Calculated properties

With r2SCAN+rVV10, we obtain for rhombohedral Bi3Se4(0001) on tetragonal BiOF(001) a shortest distance across the interface of 3.20 Å and an interface dipole potential step ΔV of -0.163 eV.